{"compound": "L12 ScIr3", "method": "r²SCAN", "unit cell volume (4 atoms) [Å³]": 60.16}
{"compound": "CrWF7", "space_group": "P-1", "method": "r2SCAN+U+rVV10", "unit cell volume [Å³]": 684.7, "number of atoms in the cell": 54}
{"compound": "Ca2Pd3Au", "space_group": "R-3m", "method": "LDA", "unit cell volume (hexagonal axes, Z = 3) [Å³]": 329.5}
{"compound": "CdZn3S4", "space_group": "P3m1", "method": "r²SCAN", "unit cell volume [Å³]": 167.4, "number of formula units Z": 1, "volume per atom [Å³]": 20.93}
{"compound": "MgCoO3", "space_group": "Pm-3m", "method": "PBEsol", "unit cell volume (Z = 1) [Å³]": 48.41}
{"compound": "Sn5SiN8", "space_group": "Pm", "method": "PBEsol+D3(BJ)", "unit cell volume (14 atoms) [Å³]": 208.7}
{"compound": "Hf3Cu4Si4", "space_group": "Immm", "method": "r²SCAN", "unit cell volume (22 atoms) [Å³]": 318.3}
{"compound": "GaAlPN", "space_group": "Pmm2", "method": "PBEsol", "unit cell volume [Å³]": 60.28, "number of formula units Z": 1}
{"compound": "Sc3BSn", "space_group": "Pm-3m", "method": "rMS-RPBEl", "unit cell volume [Å³]": 102.8, "number of formula units Z": 1}
{"compound": "Sc2TiRuAl2", "space_group": "I4mm", "method": "r²SCAN", "unit cell volume [Å³]": 413.0, "number of atoms in the cell": 24}
{"compound": "Lu3GaZr2F20", "space_group": "C2/c", "method": "r²SCAN", "unit cell volume [Å³]": 1554, "number of formula units Z": 4, "volume per atom [Å³]": 14.94}
{"compound": "Li2TaNbO6", "space_group": "R3", "method": "SevenNet-l3i5+D3(BJ) (machine-learned potential)", "unit cell volume (hexagonal axes) [Å³]": 320.8, "number of atoms in the cell": 30, "volume per atom [Å³]": 10.69}